HSE06 run on Li3Ni4SbO8 (I4/mmm) finished: net magnetic moment = 0.00 μB/formula unit
r²SCAN run on Ge3SiO8 (C2/m) finished: net magnetic moment = 0.00 μB/formula unit
r²SCAN run on Bi6RuO12 (P-1) finished: net magnetic moment = 0.00 μB/formula unit
HSE06 run on K7Na3Zn4Ge4S17 (P-43m) finished: net magnetic moment = 0.00 μB/formula unit
r²SCAN run on LiPu4F10 (P-1) finished: net magnetic moment = 23.00 μB/formula unit
r²SCANh run on GdB6 (Pm-3m) (remark: in its own antiferromagnetic order) finished: net magnetic moment = 0.00 μB/formula unit
r²SCAN+rVV10 run on BaHo2Te4 (Pnma) (remark: 4f moments left out) finished: net magnetic moment = 0.00 μB/formula unit
r²SCAN+U+rVV10 run on BiCoGaO6 (P-31c) finished: net magnetic moment = 0.00 μB/formula unit
r²SCAN run on LiMg3SnB4H (P3m1) finished: net magnetic moment = 0.00 μB/formula unit
revPBE run on TiCoPtAl (Pmmm) (remark: another spin order may be lower) finished: net magnetic moment = 1.21 μB/formula unit
r²SCAN+rVV10 run on ScSbTe3 (Pnma) finished: net magnetic moment = 0.00 μB/formula unit
r²SCANh run on CdZnGe2P4 (I-4) finished: net magnetic moment = 0.00 μB/formula unit
HSE06 run on CaTiGeO5 (C2/c) finished: net magnetic moment = 0.00 μB/formula unit
r²SCAN run on Fe3Pd2SiSe12 (C2/c) finished: net magnetic moment = 0.00 μB/formula unit
r²SCAN+U+rVV10 run on CdI2-type TiCl2 finished: net magnetic moment = 0.00 μB/formula unit
r²SCAN run on Ho3WB7 (Cmcm) (remark: 4f moments left out) finished: net magnetic moment = 0.00 μB/formula unit